First-principles data

When S3 Ti1 V1 in R-3, rhombohedral is calculated with r2SCAN meta-GGA, the average electron effective mass is 1.90 m_0.